Simulation summary

| formula | space group | system | functional | result |
|---|---|---|---|---|
| B4 Gd1 Rh4 | P42/nmc | - | r²SCAN | V_zz at the B nucleus -0.41 ×10²¹ V/m²; EFG asymmetry (B) 0.49; magnitude of e²qQ/h at the B site 0.405 MHz; highest zero-field quadrupole resonance frequency of the B nuclei 0.210 MHz |
| LuCo3 | R-3m | - | PET-OMat (a learned potential that was trained on PBE), at its own relaxed structure and not DFT's | V/N 14 Å3/atom |
| Zr2RuPdSb2 | I-42d | at 300 K | r²SCAN | median MFP of heat-carrying phonons 55 nm; median group velocity v_g of the heat carriers 2.6 km/s; median lifetime of the phonons responsible for heat conduction 18 ps |
| Mo1 Nb1 S4 | Cm | 2D sheet, 1-layer slab | r2SCAN+D3(BJ) | energy of cleavage 0.5 J m⁻² |